crystal	symmetry	case	functional	remark	result	experiment
ZrP2O6F2	P-3m1, trigonal	-	r2SCAN+rVV10	-	computed E_gap 4.80 eV	-
CuYSe2	P3m1	-	r2SCAN	-	density 4.741 g/cc; nearest-neighbor distance averaged over all atoms 2.575 Å; unit cell dimension a 4.234 Å; mean distance between the yttrium site and the 4 closest atoms 2.708 Å	CuYSe2 (trigonal, P-3): density 5.57 g/cm³ (X-ray)
Ga2Al2PSb2As	Pmm2, orthorhombic	-	WC	-	ΔHf -0.24 eV atom⁻¹	-
La2Pd6AsP	Pmmn	-	r2SCAN	-	ratio of absorption cross-section to particle volume for a small sphere suspended in water at wavelengths of 400 to 700 nm 19 μm²/μm³; ratio of absorption cross-section to particle volume for a small sphere suspended in water at wavelengths of 700 to 1350 nm 6.7 μm²/μm³	-
Co4RhS8 (cobalt rhodium sulfide)	C2/m, monoclinic	-	r2SCAN	-	D(EF) 0.63 per eV per atom	-
LaFeSi2	Cmcm	-	r2SCAN	-	computed E_gap 0.00 eV	-
RbLiCeCl6 (rubidium lithium cerium chloride)	P-31c, trigonal	-	HSE06	-	computed E_gap 3.31 eV	-
PdP4F12	I-43m	-	r2SCAN+rVV10	-	4d-projected electron count per Pd site in the occupied bands 9.3; normalized first moment of the occupied Pd 4d projected density of states about the VBM -2.51 eV; 3p-projected electron count per P site in the occupied bands 1.6; normalized first moment of the occupied P 3p projected density of states about the VBM -5.71 eV; 2p-projected electron count per F site in the occupied bands 5.5; normalized first moment of the occupied F 2p projected density of states about the VBM -5.99 eV	-
Mn-Ni-Rh compound Mn3NiRh4	Pmmm, orthorhombic	-	r2SCAN	-	principal component of the electric field gradient at the nickel site -0.66 ×10²¹ V/m²; ηQ(Ni) 0.87; magnitude of CQ(Ni) 2.59 MHz; highest ν_NQR(Ni) 1.45 MHz	-
GaB4N5	I-4m2, tetragonal	temperature: 300, grain: 20	Boltzmann equation in r2SCAN	-	direction-averaged lattice contribution to the thermal conductivity at 300 K from Boltzmann transport theory at the r2SCAN level 179.46 W/m-K; lattice thermal conductivity along the least conductive direction at 300 K (BTE, r2SCAN) 83.05 W/m-K; max-to-min anisotropy ratio of the phonon thermal conductivity at 300 K from r²SCAN BTE calculations 2.74; r2SCAN BTE mode-averaged phonon linewidth normalized by frequency at 300 K 0.15 %; fraction of the phonon thermal conductivity carried by interband tunneling at 300 K (r2SCAN BTE) 0.15 %; direction-averaged κL (r2SCAN, 300 K, 20 nm grains) 28.8 W/m-K	-
Zn2TeSe	P3m1, trigonal	mobile electrons	HSE06 + spin-orbit coupling	-	Seebeck coefficient at 900 K and a carrier concentration of 1e+18 cm⁻³ -396 μV K⁻¹; Seebeck coefficient at 900 K and a carrier concentration of 1e+19 cm⁻³ -208 μV K⁻¹; Seebeck coefficient at 900 K and a carrier concentration of 1e+20 cm⁻³ -74 μV K⁻¹	-
Hf7SiO16	P1, triclinic	point defect Cu_i	r2SCAN	with the framework broken	interstitial copper binding energy -3.45 eV	-